* CuCdF4 (I4/mcm): r2SCAN and HSE06 position of the strongest infrared absorption band 457 cm⁻¹, integrated IR intensity (strongest peak) 326 km/mol, total infrared absorption intensity 1219 km/mol, highest polar LO phonon frequency 557 cm⁻¹
* hexagonal La<sub>2</sub>B<sub>3</sub>Cl (No. 187): r²SCAN first-neighbor distance r(B–B) 1.65 Å, shortest La–B distance 2.70 Å, shortest La–Cl distance 3.13 Å
* triclinic Tl<sub>2</sub>GaTiBr<sub>6</sub> (No. 2): HSE06 calculated lowest direct bandgap 2.48 eV, calculated SOC-corrected band gap 2.40 eV
* monoclinic ZnAl<sub>2</sub>B<sub>2</sub>ON<sub>4</sub> (No. 4): r²SCAN crystal density 3.59 g cm⁻³, ΔE vs. competing phases 89 meV atom⁻¹, cohesive energy (E<sub>coh</sub>) 5.77 eV per atom
* triclinic C<sub>26</sub>H<sub>29</sub>HgNO<sub>3</sub> (No. 1): r2SCAN+rVV10 nitrogen electric field gradient (V<sub>zz</sub>) -11.6 ×10²¹ V/m², N quadrupolar asymmetry parameter η<sub>Q</sub> 0.03, magnitude of the N quadrupole coupling constant 5.74 MHz, highest zero-field quadrupole resonance frequency of the N nuclei 4.35 MHz
* Ta<sub>2</sub>O<sub>5</sub>–TiO<sub>2</sub>–SiO<sub>2</sub> glass (61.3 mol% Ta<sub>2</sub>O<sub>5</sub>, 22.6 mol% TiO<sub>2</sub>, 16.1 mol% SiO<sub>2</sub>): r2SCAN+rVV10 (remark: a learned potential made the glass) Cahill-Pohl lower limit to the thermal conductivity at 300 K 0.78 W/(m K), high-temperature amorphous limit of thermal conductivity (Cahill–Pohl) 0.84 W/(m K), longitudinal acoustic velocity 4.07 km s⁻¹, shear-wave velocity V<sub>S</sub> 2.27 km s⁻¹
* monoclinic Cr(NH<sub>3</sub>)<sub>4</sub>ICl<sub>2</sub> (No. 12): r2SCAN+U+rVV10 energy separation to the next valence band of the same spin 0.00 eV
* tetragonal Cs<sub>2</sub>CaYbAs<sub>2</sub> (No. 115): r2SCAN+rVV10 shortest Ca–As distance 2.94 Å, shortest Yb–As distance 2.94 Å, shortest Cs–As distance 3.69 Å
* tetragonal LiYS<sub>2</sub> (No. 141), (1 1 0) facet, 9.5 Å film: r2SCAN+rVV10 E<sub>vac</sub> − E<sub>CBM</sub> 2.93 eV
* monoclinic CdAl<sub>4</sub>Sb<sub>4</sub>S (No. 8): G0W0 with the Wannier-Mott model (from r2SCAN) (remark: with the binding by the Wannier-Mott model) calculated G0W0+BSE optical gap 2.05 eV, lowest zero-momentum exciton energy E<sub>X</sub> (G0W0/BSE) 2.05 eV
* BiGa2FeO6 (R3), on the lattice of BiIn2FeO6: r2SCAN+rVV10 largest single-site spin moment (m<sub>max</sub>) 3.960 μ_B
* Na3AgPu2Se6 (C2/m): r2SCAN+rVV10 formation energy -1.35 eV per atom